DFT results

r2SCAN with HSE06 band edges gives Sc-site Zr in 3R-AgScO2 (in equilibrium with the phases into which the crystal would decompose) (remark: further charges may be stable) a formation energy with Fermi level at valence band top (charge +1) of -0.74 eV and a formation energy with Fermi level at valence band top (charge -1) of 5.63 eV.
DFT (r2SCAN) gives orthorhombic Ba2Au3Si in Pmm2, orthorhombic a states at the Fermi level of 0.51 per eV per atom.
r2SCAN+rVV10 gives rhombohedral FrSbO3 in R-3, rhombohedral a field gradient Vzz (O) of 8.59 ×10²¹ V/m², a field gradient's asymmetry (O) of 0.84, a quadrupole coupling size (O) of 5.32 MHz and a highest NQR line (O) of 1.44 MHz.
hybrid DFT (HSE06) gives Na on Ca's site in CaF2 in Pnma (remark: further charges may be stable) a transition level above valence band (0/-1) of 1.17 eV and a transition level below conduction band (0/-1) of 8.85 eV.
DFT (r2SCAN) gives rhombohedral Ca2AgRuO6 in R3, rhombohedral a net moment of 0.10 μB per atom.
r2SCAN+rVV10 shifted to the HSE06 gap predicts that monoclinic C17H14FNO3 in P21, monoclinic has an onset of direct absorption at 1 per μm of 5.06 eV, a calculated onset above band gap of 0.00 eV, an onset of direct absorption at 10 per μm of 5.12 eV, a direct absorption at 589 nm of 0.00 per μm and an efficiency of an ideal solar cell 0.5 μm thick by direct absorption of 0.0 %.
DFT (r2SCAN) predicts that orthorhombic Ti3Ta3Ge4 in Amm2, orthorhombic has a nearest neighbours (Ge–Ge) of 2.50 Å, a nearest neighbours (Ti–Ge) of 2.57 Å and a nearest neighbours (Ta–Ge) of 2.62 Å.
DFT (LDA) predicts that hexagonal RbVBr3 in P63/mmc, hexagonal (remark: not the ground state) has a largest spin moment on one atom of 2.748 μB. When it is measured, the ordered moment is 1.5 μB (hexagonal, for V, extrapolated to 0 K).
r2SCAN+rVV10 predicts that hexagonal Ca3GaAs3 in P63/m, hexagonal has an energy above hull of 87 meV/atom, a cohesive energy of 3.82 eV/atom and a density of 3.57 g/cm³. When Ca3GaAs3 (orthorhombic, Pnma) is measured, the density is 4.02 g/cm³ (calculated from X-ray cell).
DFT-PBEsol predicts that monoclinic LiScSTe in Cc, monoclinic has an energy of formation of -1.28 eV per atom.
r2SCANh predicts that ZnTa2O6 in P42/nmc has an energy of formation of -2.77 eV per atom.
DFT-PBEsol predicts that a neutral Yb-site vacancy in trigonal YbAl2Ge2 in P-3m1, trigonal (30-atom cell) (remark: doubtful) has a density of states within about 0.4 eV of the Fermi level of 2.175 states/eV per atom.
DFT (r2SCAN) predicts that tetragonal Na4ZrMo4O16 in I41/a, tetragonal has an energy of formation of -2.40 eV per atom.
DFT (r2SCAN) gives a neutral As-site vacancy in trigonal BaBAsO5 in P3121, trigonal (As-rich) a unrelaxed formation energy of 12.38 eV and a change of net moment of 1 μB.
r2SCAN+D3(BJ) predicts that rhombohedral MnF6 in R-3, rhombohedral has a largest spin moment on one atom of 1.096 μB.
DFT-PBEsol predicts that orthorhombic Al5Ga3N8 in C222, orthorhombic (+0.75% uniaxial strain along [100]) has a mean electron mass of 0.33 electron masses.
DFT (r2SCAN) gives SrCaRh in Pmma a resistivity times mean free path along worst axis of 65.7 ×10⁻¹⁶ Ω m².
DFT (r2SCAN) predicts that tetragonal FeIr3 in I4/mmm, tetragonal has a calculated band gap of 0.00 eV.
DFT-PBEsol gives the (100) tetragonal SrCuPtGe2 surface in I-4m2, tetragonal (12.9 Å film) a work function of 3.83 eV.
DFT (r2SCAN) predicts that trigonal Cr2S3 has a hole mass (in the ab plane) of 1.9 m_e and a hole mass (along c) of 1.2 m_e.
DFT (r2SCAN) gives monoclinic YNiAu in C2/m, monoclinic a width of hyperbolic range of 0.00 eV and a mean interband ε2 from 800 to 2500 nm of 32.
RPA+ on r2SCAN's orbitals predicts that interstitial Zn diffusion in zinc-blende BN (charge state 0) (remark: At the highest saddle the closed shell isn't the lowest electronic state; this method missed its lab check) has a migration barrier (in all three dimensions) of 4.38 eV.
BLYP gives FeS in P63/mmc (remark: doubtful) a mean Fermi velocity of 2.036 10⁵ m/s.
DFT (r2SCAN) predicts that Fe2GeS4 in Pnma has a distance to the next valence band of its spin of 0.00 eV.